Computed values

BaFeGeO$_{6}$ (P312) was studied in SevenNet-l3i5 (machine-learned potential), where its bulk elastic modulus equals 84 GPa. Y$_{6}$Ru$_{5}$Pt (Immm) was studied in r²SCAN, where its formation energy equals -0.5 eV atom⁻¹. Y$_{2}$Ir$_{2}$Ag (Immm) was studied in r²SCAN, where its unscreened plasma energy of the conduction electrons equals 4.11 eV, its smallest eigenvalue of the unscreened plasma frequency tensor equals 3.73 eV, its position of the lowest plasmon resonance equals 12.79 eV, its LSPR quality factor −ε′/ε″ (λ = 633 nm) equals 0.00, its solar absorptivity of the opaque material equals 47 % and its visible light transmittance of a 10 nm film equals 30 %. Dy$_{2}$O$_{3}$(110) [Ia$\bar{3}$] on top of Sr$_{2}$SnS$_{4}$(100) [Ama2] was studied in r²SCAN+rVV10 with HSE06 band edges (remark: 4f levels left out), where its valence-band edge of Dy$_{2}$O$_{3}$ above that of Sr$_{2}$SnS$_{4}$ equals -0.17 eV and its conduction-band edge of Dy$_{2}$O$_{3}$ above that of Sr$_{2}$SnS$_{4}$ equals 1.74 eV. BaCuIn$_{2}$Ge (I4mm) was studied in r²SCAN, where its ε′(633 nm) equals 4.2 and its imaginary part of the relative permittivity at 633 nm equals 26. Hg$_{3}$Zn$_{2}$Se$_{5}$ (Cm) (under uniaxial strain of +2% in the [100] direction) was studied in HSE06, where its calculated smallest valence-to-conduction band gap at the same k-point equals 0.574 eV. TlCoInF$_{6}$ (C2/m) was studied in r²SCAN+U, where its b-axis hole effective mass equals 4.4 m_e and its hole effective mass along [100] equals 38 m_e. Within PBEsol+D3, B1 cadmium oxide is found to have a DOS within ~0.4 eV of E$_{F}$ of 0.285 states/eV per atom. Mg2(AsO4)F (Cc) was studied in r²SCAN, where its highest polar longitudinal optical phonon frequency equals 933 cm-1. SrYZn$_{2}$ (P4/mmm) was studied in r²SCAN, where its average Bader volume per Sr atom equals 19.7 Å3, its average Bader volume per Y atom equals 19.5 Å3 and its average Bader volume per Zn atom equals 31.0 Å3. Within r²SCAN, LiPb2CeS4 (P2/m) is found to have an E_above_hull of 49 meV per atom, an atomization energy per atom of 4.20 eV atom⁻¹ and a mass density of 5.76 g/cm3. Within r²SCAN, MoFe$_{2}$ (Fd$\bar{3}$m) is found to have a CIE 1976 lightness of 83, a CIELAB a* of -2, a CIELAB yellow-blue coordinate b* of 1 and a CIELAB chroma of 3.